When monoclinic Fr2US3 (space group C2/m, monoclinic) is calculated with r2SCAN+rVV10, the energy above the convex hull is 0.0 meV per atom and the volumetric mass density is 6.39 g/cm³.
When ordered Hf$_{0.75}$Ti$_{0.25}$Al$_2$ (space group R3m, no. 160) is calculated with r²SCAN, the ε$_2$ at 0.5 eV excluding the intraband (Drude) term is 68, the ε$_2$ at 0.75 eV excluding the intraband (Drude) term is 46, the ε$_2$ at 1 eV excluding the intraband (Drude) term is 33, the ε$_2$ at 1.25 eV excluding the intraband (Drude) term is 32, the ε$_2$ at 1.5 eV excluding the intraband (Drude) term is 32 and the ε$_2$ at 2 eV excluding the intraband (Drude) term is 33.
When VW$_3$Cr$_2$B$_4$ (space group Amm2, no. 38) is calculated with r²SCAN, the average interband ε₂ between 800 and 2500 nm is 57.
When substitutional fluorine on the selenium site ($\mathrm{F_{Se}}$) in ordered Mg$_{0.25}$Zn$_{0.75}$Se (space group I$\bar{4}$2m, no. 121) is calculated with HSE, the ε(+/−) − E$_v$ is 2.29 eV and the E$_c$ − ε(+/−) is 0.39 eV.
We ran HSE on GeNb$_3$O$_6$ (space group P6$_3$/mcm, no. 193) and found that its theoretical band-gap energy is 0.00 eV.
We ran r²SCAN on Pt$_2$NbGe (space group Pmma, no. 51) and found that its enthalpy of formation is -0.57 eV per atom.
We ran HSE on AgGa$_2$Br$_8$ (space group C2/m, no. 12) and found that its theoretical band-gap energy is 1.19 eV.
When holes in SrTe$_2$ (space group I4/mcm, no. 140) is calculated with HSE06 with spin–orbit coupling, the thermoelectric power at 600 K and a carrier density of 1e+18 cm⁻³ is 482 μV K⁻¹, the thermoelectric power at 600 K and a carrier density of 1e+19 cm⁻³ is 288 μV K⁻¹ and the thermoelectric power at 600 K and a carrier density of 1e+20 cm⁻³ is 119 μV K⁻¹.
When scandium(III) iodide (space group P2$_1$/c, no. 14) is calculated with r2SCAN+rVV10, the theoretical min. direct gap is 2.31 eV.
We ran r2SCAN+rVV10 on GaHf$_2$GeTe$_2$ (space group P6$_3$/mmc, no. 194) and found that its modulus of elasticity in shear is 40 GPa and its Young's modulus of elasticity is 99 GPa.
When PdIrSbO$_6$ (space group P$\bar{3}$1c, no. 163) is calculated with r²SCAN, the enthalpy of formation is -0.92 eV per atom.
We ran PET-OMat-S (machine-learned potential) on LiFeCl$_6$ (space group P$\bar{1}$, no. 2) and found that its polycrystalline shear modulus in the Voigt-Reuss-Hill approximation is 5.68 GPa, its VRH-averaged elastic modulus E is 15.01 GPa, its maximum phonon frequency at Γ (simulation cell) is 324.1 cm⁻¹, its Hill-averaged Poisson ratio is 0.321, its isotropic aggregate V$_P$ is 2.911 km/s and its transverse acoustic velocity v$_T$ in polycrystalline form is 1.494 km/s.
We ran HSE on Ca$_7$SnGe$_{12}$O$_{32}$ (space group Cm, no. 8) and found that its bandgap calculated with spin–orbit coupling (SOC) is 3.61 eV, its volumetric mass density is 4.79 g/cm³ and its energy above the convex hull of competing phases is 56 meV per atom.
We ran r2SCAN+rVV10 on Ni$_3$Sn$_4$(001) on a cubic SrZrO$_3$(100) substrate (remark: this method failed a lab check: work of separation) and found that its work of separation per unit area is 1.30 J m-2.
When MoRuRhIr (space group Pmmm) is calculated with r²SCAN, the Mo-site V$_{zz}$ is 1.07 ×10²¹ V/m², the Mo quadrupolar coupling constant C$_Q$ (absolute value) is 0.568 MHz, the frequency of the uppermost Mo NQR line is 0.160 MHz, the Ru-site V$_{zz}$ is -2.20 ×10²¹ V/m² and the electric field gradient asymmetry η at the ruthenium nucleus is 0.67.
When Cs$_3$KCr$_2$Br$_9$ (space group P$\bar{3}$m1, no. 164) is calculated with r2SCAN+U+rVV10, the energy above the convex hull is 45 meV per atom and the volumetric mass density is 4.25 g/cm³.